According to SCAN, beryllium telluride (BeTe) (No. 216) has a volume of the conventional unit cell (8 atoms) of 179.5 Å³.
At the r2SCAN level, Ti6PdBi2 (No. 189) shows a volume of the conventional unit cell of 171.0 Å³ and a number of atoms in the cell of 9.
According to PBE, KNaTaNbO6 (No. 216) has a volume of the conventional unit cell of 513.0 Å³ and a number of atoms in the cell of 40.
At the PET-OMAD-S (machine-learned potential) level, Al4N2AsSb (No. 111) shows a volume of the conventional unit cell (Z = 1) of 132.3 Å³.
According to r2SCAN, Pd6PtAu (No. 12) has a volume of the conventional unit cell of 244.8 Å³ and a number of formula units Z of 2.
According to PBE, antifluorite dirubidium selenide (No. 225) has a volume of the conventional unit cell of 541.0 Å³ and a number of atoms in the cell of 12.
According to r²SCAN+U, MgCrP2O7 (No. 3) has a volume of the conventional unit cell (11 atoms) of 147.2 Å³.
According to PET-OMat-S (machine-learned potential), Cd3S2Se (No. 44) has a volume of the conventional unit cell of 328.1 Å³, a number of formula units Z of 2 and a volume per atom of 27.34 Å³.
At the PBEsol level, WV3O8 (No. 65) shows a volume of the conventional unit cell of 242.9 Å³ and a number of atoms in the cell of 24.
According to r2SCAN, LaAg2Al5 (Immm) has a volume of the conventional unit cell (Z = 2) of 312.6 Å³.
At the r2SCAN level, Ba3Ag2O5 (No. 63) shows a volume of the conventional unit cell (Z = 8) of 1419 Å³.
According to r2SCAN, PdZr8P4Se8 (No. 160) has a volume of the conventional unit cell (hexagonal axes) of 1399 Å³ and a number of atoms in the cell of 63.
At the MACE-MPA-0 (machine-learned potential) level, AgAu3Al4O8 (No. 44) shows a volume of the conventional unit cell of 369.2 Å³ and a number of atoms in the cell of 32.
At the r2SCAN level, Ti2Nb2AlC3 MAX phase shows a volume of the conventional unit cell of 201.3 Å³, a number of formula units Z of 2 and a volume per atom of 12.58 Å³.
At the LDA level, Mg2CdSn5Se8 (No. 6) shows a volume of the conventional unit cell of 419.2 Å³ and a number of formula units Z of 1.
According to GFN1-xTB (tight binding), InGaN2 (No. 160) has a volume of the conventional unit cell (hexagonal axes) of 179.3 Å³ and a number of formula units Z of 3.
According to rigid-ion Morse (force field), 2H-CuAlO2 (P63/mmc) has a volume of the conventional unit cell of 78.72 Å³ and a number of atoms in the cell of 8.
At the r2SCAN level, HfNb2C3 (Immm) shows a volume of the conventional unit cell of 139.4 Å³ and a number of atoms in the cell of 12.
According to r²SCAN+U, He2FeZrF6 (No. 139) has a volume of the conventional unit cell of 272.8 Å³ and a number of formula units Z of 2.
At the r2SCAN level, LaPd3Sb2 (No. 12) shows a volume of the conventional unit cell (36 atoms) of 767.9 Å³.
At the PBE level, pyrite-type platinum diarsenide shows a volume of the conventional unit cell of 222.4 Å³, a number of atoms in the cell of 12 and a volume per atom of 18.53 Å³.
According to r2SCAN, In2BiSe (No. 12) has a volume of the conventional unit cell of 223.7 Å³ and a number of formula units Z of 2.
According to r2SCAN, Cu2HfGa (No. 194) has a volume of the conventional unit cell (8 atoms) of 118.1 Å³.
According to r2SCAN, MoCr2Ge (No. 40) has a volume of the conventional unit cell of 206.9 Å³ and a number of atoms in the cell of 16.